Calculated properties

formula & symmetry & method & result \\
\hline
Fr$_3$Co$_2$F$_7$ & I4/mmm & hybrid DFT (HSE06) & largest unsigned sphere-projected magnetic moment among cobalt sites 2.63 Bohr magnetons \\
Li4FePtO6 & C2 & hybrid DFT (HSE06) & largest unsigned sphere-projected magnetic moment among iron sites 3.65 Bohr magnetons; largest unsigned sphere-projected magnetic moment among oxygen sites 0.13 Bohr magnetons \\
KNiCl$_3$ & P6$_3$cm & hybrid DFT (HSE06) & largest unsigned sphere-projected magnetic moment among nickel sites 1.68 Bohr magnetons \\
RbBiCo2Cl8 & R-3 & hybrid DFT (HSE06) & largest unsigned sphere-projected magnetic moment among cobalt sites 2.56 Bohr magnetons \\